Calculated properties

r²SCAN+rVV10 run on Ba3FeS5 (space group Pnma), at 300 K (remark: metallic, and in good metals electrons carry most of the heat; the lattice part leaves out scattering by electrons, so may be too high) finished: κph = 0.60 W/mK, isotopically pure κph = 0.61 W/mK, polycrystalline lattice thermal conductivity (100 nm grain size) = 0.54 W/mK, phononic thermal diffusivity = 0.41 mm²/s, CV/V = 1.46 MJ/(m³ K), heat-capacity-weighted anharmonic phonon linewidth as a percentage of frequency = 4.7
r2SCAN meta-GGA run on ScHfTaO6 (space group P-31c) finished: mean atomic volume = 12.1 Å³ per atom
r2SCAN meta-GGA run on Y₂PtGe₂ (space group No. 12) finished: electronic density of states N(EF) with SO coupling = 0.53 per eV per atom
r²SCAN with HSE06 band edges run on a-Al₂O₃ with a crystalline Zr₃VN₄ metal gate, interfacial oxygen 7 nm⁻² (remark: a learned potential made the glass; doubtful) finished: p-type Schottky barrier = 3.543 eV
r2SCAN meta-GGA run on Ti₂Pd₈Au (space group No. 12) finished: electric field gradient Vzz at Ti = 0.78 ×10²¹ V/m², EFG asymmetry parameter η at the Ti site = 0.80, absolute value of the nuclear quadrupole coupling constant of titanium = 4.66 MHz, highest Ti NQR frequency = 0.931 MHz
r²SCAN+U run on Bi₂AuPuO₈ (space group No. 2) finished: energy above the convex hull = 79 meV/atom, D_calc = 9.21 g cm⁻³
r²SCAN+D3(BJ) run on MgLa2TiO6 (space group C2/m), +2.4% uniaxial strain along [001] finished: softest optical mode frequency at q = 0 (negative if unstable) = 77.26 cm-1, one-third of the trace of the high-frequency dielectric tensor = 4.870, orientationally averaged refractive index in the long-wavelength limit = 2.207
SevenNet-l3i5+D3(BJ) (machine-learned potential) run on Al3B3As4Sb2 (space group P3m1) finished: elastic stiffness coefficient c44 = 27.41 GPa, νH = 0.307, calculated Vickers hardness (empirical relation) = 4.932 GPa, longitudinal sound velocity vl (polycrystalline) = 4.975 km s⁻¹, transverse sound velocity vt of the polycrystalline aggregate = 2.623 km s⁻¹, elastic-constant Debye temperature TD = 326.4 K
r2SCAN meta-GGA run on Ti₄Pd₄Zn (space group No. 139) finished: electric field gradient Vzz at Ti = 0.28 ×10²¹ V/m², EFG asymmetry parameter η at the Ti site = 0.67, absolute value of the nuclear quadrupole coupling constant of titanium = 1.65 MHz, highest Ti NQR frequency = 0.336 MHz, electric field gradient Vzz at Pd = 2.88 ×10²¹ V/m², EFG asymmetry parameter η at the Pd site = 0.27
r²SCAN+rVV10 run on rhombohedral NiBr₂(0001) grown on trigonal SiO₂(10-10) finished: interfacial dipole energy = 0.0535 eV
r2SCAN meta-GGA run on Ba₂CoIrGa₆ (space group No. 166) finished: Drude plasma frequency = 1.79 eV, square root of the mean-square Fermi velocity = 3.10 ×10⁵ m/s, figure of merit ρ0λ = 51.3 ×10⁻¹⁶ Ω m², lowest free-carrier plasma energy = 1.51 eV, largest principal plasma frequency = 1.91 eV, ρλ along the most favorable axis = 44.5 ×10⁻¹⁶ Ω m²
r²SCAN+rVV10 run on CdSb₂ (space group No. 33) finished: B/G ratio = 2.44, longitudinal speed of sound = 3.33 km s⁻¹, sound velocity vT (shear mode) = 1.71 km s⁻¹, vm = 1.92 km s⁻¹, θD = 174 K, minimum lattice thermal conductivity = 0.35 W/mK
r²SCAN+rVV10 run on Cs₂PbThS₄ (space group No. 10) finished: hole band mass in a direction inclined at 8° to [100] = 0.37 m_0, hole effective mass along [010] = 0.98 m_0, hole effective mass at 8° from the normal to the ab plane = 1.9 m_0
PBE+U run on Ba₂GdReO₆ (space group No. 225) finished: lattice constant a = 8.516 Å
r2SCAN meta-GGA run on SrScZn₄ (space group No. 47), at the lattice parameters of CaScZn₄ finished: density of states N(E) averaged over approximately EF ± 0.2 eV = 0.527 states/eV per atom
HSE06 hybrid DFT run on Ba₃UTe₇ (space group No. 44) finished: computed smallest direct gap = 0.65 eV
r2SCAN meta-GGA run on CoAlO₃ (space group No. 155) finished: net spin moment = 0.00 μ_B/atom
r2SCAN meta-GGA run on Fe₆NiPt (space group No. 65) finished: electric field gradient Vzz at Ni = -3.16 ×10²¹ V/m², EFG asymmetry parameter η at the Ni site = 0.26, absolute value of the nuclear quadrupole coupling constant of nickel = 12.4 MHz, highest Ni NQR frequency = 6.26 MHz
r2SCAN meta-GGA run on TiNbRe₂ (space group No. 225) finished: computed band gap = 0.00 eV
DFT (PBEsol) run on KScPo₂ (space group No. 194) finished: mean atomic volume = 33.9 Å³ per atom
HSE06 + SOC run on Sr₂Zn₂O₂TeSe (space group No. 156) finished: 900 K conductivity-to-relaxation-time ratio (undoped) = 0.00016 ×10¹⁸ per Ω m s
HSE06 hybrid DFT run on (0001)-oriented Te₄O₉ surface (space group No. 148), 3 O termination above 3 Te, 3 O and 3 O, from the bulk band edges finished: surface electron affinity χ = 3.82 eV
r2SCAN meta-GGA run on Bi₃Cu₄InW₈O₃₂ (space group No. 2) finished: B0 = 93 GPa
r²SCAN+rVV10 run on AgAuIn₂Se₄ (space group No. 121) finished: optical dielectric constant (real part, 633 nm) = 7.8, imaginary part of the relative permittivity at 633 nm = 5.0
r²SCAN+rVV10 run on K3SnIrCl8 (space group Pmn21) finished: dNN(Ir–Cl) = 2.35 Å, dNN(Sn–Cl) = 2.39 Å, dNN(K–Cl) = 3.07 Å
DFT (PBEsol) run on Hf₄GaSnC₂ (space group No. 187) finished: D_calc = 11.71 g cm⁻³, formation energy ΔEcp relative to the most competing phases = 5 meV/atom, total DOS at the Fermi energy = 0.27 per eV per atom
r2SCAN meta-GGA run on W₄Tc (space group No. 166) finished: mean atomic volume = 15.6 Å³ per atom
r2SCAN meta-GGA run on mercury(II) tellurite (HgTeO₃) (space group No. 2) finished: weight fraction released as O₂ in the first step = 2.1 %
r²SCAN + SOC run on epsilon-indium monoselenide, electrons in the conduction band finished: thermoelectric power at 300 K and a carrier density of 1e+18 cm⁻³ = -228 uV/K, thermoelectric power at 300 K and a carrier density of 1e+19 cm⁻³ = -79 uV/K, thermoelectric power at 300 K and a carrier density of 1e+20 cm⁻³ = -20 uV/K
r2SCAN meta-GGA run on Rb5IrO6 (space group C2/m) finished: cohesive energy including spin-orbit coupling = 3.56 eV atom⁻¹
r²SCAN+SOC run on LaCu₂Ga₃ (space group No. 191), (10-10) biaxial strain, ε = -0.8% finished: mean atomic volume = 17.1 Å³ per atom
HSE06 hybrid DFT run on Rh₃In₂Sb (space group No. 63) finished: computed fundamental gap including spin–orbit effects = 0.00 eV